DFT results

r²SCAN run on Sr2Pt3AlSi4 (space group P-4m2) finished: main component V_zz of the EFG tensor at Sr = 2.97 ×10²¹ V/m², EFG asymmetry parameter η at the Sr site = 0.46, unsigned quadrupole coupling constant (QCC) of Sr = 21.9 MHz, highest-frequency Sr NQR line = 3.59 MHz, main component V_zz of the EFG tensor at Al = -1.90 ×10²¹ V/m², EFG asymmetry parameter η at the Al site = 0.00
r2SCAN+U run on mullite-type Bi2Fe4O9 finished: calculated density = 6.35 g/cm3, signed distance to the hull of all other phases (positive above) = 0 meV per atom; vs experimental value: density 6530 kg/m³
r2SCAN+rVV10 run on C11H12OS2 (space group P-1) finished: E_above_hull = 140 meV per atom, cohesive energy per atom = 4.79 eV/atom, calculated density = 1.41 g/cm3
AK13 run on In2GaAlN4 (space group Amm2), +1% uniaxial strain along [100], other dimensions held finished: median energy of optical transitions = 7.129 eV
r2SCAN+SOC run on BaAu (space group P63/mmc) finished: density of states N(E) averaged over approximately E_F ± 0.4 eV = 0.710 states/eV per atom
r²SCAN run on In8SnPb (space group C2/m) (remark: doubtful: two programs disagree under PBEsol) finished: a-axis length = 28.21 Å
r²SCAN run on Sc4PtNi2In (space group R-3m) finished: V/N = 17.9 Å^3/atom
PBEsol run on Ga2AlBP4 (space group I-42m) (remark: doubtful) finished: static dielectric constant κ = 12.1
r²SCAN run on BaAlSi (space group P63/mmc) finished: closest Al–Si contact distance = 2.48 Å, closest Ba–Al contact distance = 3.59 Å, closest Ba–Si contact distance = 3.59 Å
r2SCAN+U run on RbK2VF6 (space group P21/c) finished: energy offset ΔE to the next same-spin valence band = 0.00 eV
HSE06 run on SrCaGe2O6 (space group P4/mmm), 1 + 1 superlattice finished: formation enthalpy = -2.26 eV/atom
r2SCAN shifted to the HSE06 gap run on Sc2MoO6 (space group P42/mnm) finished: n_⊥c (λ = 589 nm) = 2.45, refractive index n_c at 589 nm = 2.52